Computed values

| crystal | symmetry | functional | ε_1 at 633 nm | Im(ε) at 633 nm |
|---|---|---|---|---|
| CaMgIn2 | P4/mmm | r2SCAN | -20 | 15 |
| ZrNi15Ge4 | P4/mmm | r2SCAN | -13 | 27 |
| LaAuSi3 | I4mm | r2SCAN | 0.01 | 28 |
| ZrWRh6 | P4/mmm | r2SCAN | 2.2 | 46 |